crystal & space group & method & interband imaginary permittivity ε″ at 0.5 eV & interband imaginary permittivity ε″ at 0.75 eV & interband imaginary permittivity ε″ at 1 eV & interband imaginary permittivity ε″ at 1.25 eV & interband imaginary permittivity ε″ at 1.5 eV & interband imaginary permittivity ε″ at 2 eV \\
\hline
orthorhombic titanium platinum carbide (Ti4PtC2) & Cmcm & r2SCAN & 52 & 50 & 41 & 30 & 21 & 15 \\
monoclinic Y5As4Te & C2/m & r2SCAN+rVV10 & 2.3 & 0.71 & 0.32 & 0.32 & 1.0 & 6.0 \\